Computed values

ZrNi<sub>6</sub>Si<sub>4</sub> [P-6m2] was studied in DFT (PBEsol), where its cell volume equals 131.4 Å³, its number of formula units Z equals 1 and its volume per atom equals 11.95 Å³.
Within DFT (PBEsol), NiCuAl<sub>2</sub> [P4/mmm] is found to have a cell volume (Z = 1) of 49.06 Å³ and a volume per atom of 12.27 Å³.
ErLu<sub>2</sub>Fe<sub>9</sub> [R-3m] was studied in r2SCAN meta-GGA, where its cell volume (hexagonal axes) equals 544.7 Å³, its number of atoms in the cell equals 36 and its volume per atom equals 15.13 Å³.
KLaNBr [R3m] was studied in PET-OMat-S+D3(BJ) (machine-learned potential), where its cell volume (hexagonal axes) equals 299.0 Å³ and its number of atoms in the cell equals 12.
Within r²SCAN+rVV10, Pt<sub>4</sub>NiAl<sub>5</sub> [Cmmm] is found to have a cell volume of 276.5 Å³ and a number of atoms in the cell of 20.
Within r2SCAN meta-GGA, ZrNbC<sub>2</sub> [P4/mmm] is found to have a cell volume of 48.36 Å³ and a number of formula units Z of 1.
Within r2SCAN meta-GGA, CaZnGa<sub>3</sub> [I-4m2] is found to have a cell volume of 190.5 Å³ and a number of atoms in the cell of 10.
VMnGa<sub>2</sub> [F-43m] was studied in SG4, where its cell volume (16 atoms) equals 202.8 Å³.
Within DFT (PBE), Rb<sub>3</sub>NaTe [Pm-3m] is found to have a cell volume of 354.8 Å³ and a number of atoms in the cell of 5.
Within r2SCAN meta-GGA, ScTi<sub>3</sub>Sn<sub>2</sub>C<sub>2</sub> [P3m1] is found to have a cell volume (8 atoms) of 124.9 Å³.
Within optB88-vdW, PtTe<sub>2</sub> [P-3m1] is found to have a cell volume of 77.59 Å³ and a number of formula units Z of 1.
Within SevenNet-0 (machine-learned potential), ReB [Pnma] is found to have a cell volume (Z = 4) of 83.38 Å³.
Gd<sub>2</sub>Ge<sub>2</sub>O<sub>7</sub> [C2/m] was studied in HSE06 hybrid DFT, where its cell volume equals 320.8 Å³ and its number of atoms in the cell equals 22.
Within r²SCAN+D3(BJ)-ATM, CaYAgS<sub>3</sub> [C2/m] is found to have a cell volume of 522.6 Å³ and a number of formula units Z of 4.
Within revTPSS, NiSe [Fm-3m] is found to have a cell volume (8 atoms) of 119.1 Å³ and a volume per atom of 14.89 Å³.
Within CHGNet 0.3.0 (machine-learned potential), C40 TaSi<sub>2</sub> is found to have a cell volume (Z = 3) of 132.0 Å³ and a volume per atom of 14.67 Å³.
Within SG4, SnSe<sub>2</sub> [Fdd2] is found to have a cell volume (Z = 24) of 2475 Å³.
Ba<sub>3</sub>Fe<sub>8</sub>As<sub>8</sub> [P4/mmm] was studied in r2SCAN meta-GGA, where its cell volume equals 425.4 Å³ and its number of atoms in the cell equals 19.
SnAsTe [R-3m] was studied in rVV10, where its cell volume (hexagonal axes) equals 580.3 Å³ and its number of atoms in the cell equals 18.
DyNi4P2 [P42/mnm] was studied in r2SCAN meta-GGA, where its cell volume (14 atoms) equals 177.5 Å³ and its volume per atom equals 12.68 Å³.
HfZrAg [I4mm] was studied in PET-OMat-S (machine-learned potential), where its cell volume (Z = 2) equals 126.8 Å³.
Within PBE+U, Li<sub>5</sub>Fe<sub>7</sub>O<sub>12</sub> [C2] is found to have a cell volume of 450.2 Å³, a number of formula units Z of 2 and a volume per atom of 9.380 Å³.
Within PET-OMAD-S (machine-learned potential), Ag2CuAl [P4/mmm] is found to have a cell volume (4 atoms) of 59.37 Å³.
Within DFT (PBEsol), LaRu<sub>2</sub>Cu<sub>2</sub>C [P4/mmm] is found to have a cell volume (Z = 1) of 89.42 Å³.
Within DFT (PBE), K<sub>2</sub>AuBi [Cmcm] is found to have a cell volume of 590.6 Å³ and a number of formula units Z of 4.
Within PET-OMAD-S+D3(BJ) (machine-learned potential), orthorhombic SiS<sub>2</sub> is found to have a cell volume of 266.1 Å³ and a number of formula units Z of 4.
Y16Hf15TiO56 [R-3m] was studied in r2SCAN meta-GGA, where its cell volume (hexagonal axes) equals 3408 Å³, its number of formula units Z equals 3 and its volume per atom equals 12.91 Å³.
Within PBE+U, Mn<sub>2</sub>Sn<sub>4</sub>O<sub>9</sub>F<sub>2</sub> [C2/m] is found to have a cell volume (Z = 2) of 487.2 Å³.
Mn<sub>2</sub>FeTaO<sub>6</sub> [R3] was studied in r²SCAN+U, where its cell volume (hexagonal axes, 30 atoms) equals 334.8 Å³ and its volume per atom equals 11.16 Å³.
Ga<sub>4</sub>AlP<sub>5</sub> [R3m] was studied in optB88-vdW, where its cell volume (hexagonal axes) equals 631.2 Å³, its number of atoms in the cell equals 30 and its volume per atom equals 21.04 Å³.
Hf<sub>2</sub>ZrSnSe<sub>8</sub> [I-42m] was studied in PET-MAD-S 1.6 (machine-learned potential), where its cell volume (24 atoms) equals 582.4 Å³.
Within r2SCAN meta-GGA, AgCu2Al [Pmmn] is found to have a cell volume (Z = 2) of 108.8 Å³.